1. Ca2Cu3As4 in Ibam: r²SCAN nearest neighbours (Cu–As) 2.42 Å, nearest neighbours (Ca–As) 3.08 Å
2. ZnAg$_{2}$Br$_{4}$ in I-4: LDA calculated band gap 1.65 eV
3. La2Pd3Sn4Ge in P-4m2: r²SCAN quadrupole coupling size (Ge) 54.1 MHz, highest NQR line (Ge) 9.02 MHz
4. Ni$_{3}$CdCs$_{4}$F$_{12}$ in R-3m: HSE06 calculated band gap 5.90 eV